Q: What does SevenNet-0 (machine-learned potential) give for CoAgAl6 [R3m]?
A: The conventional cell volume (hexagonal axes, 24 atoms) is 380.3 Å³ and the volume per atom is 15.84 Å³.

Task: estimate the r2SCAN+rVV10 result for monoclinic CoAgAs [P2_1/m, no. 11].
Answer: conventional cell volume 1067 Å³, number of atoms in the cell 72 and volume per atom 14.82 Å³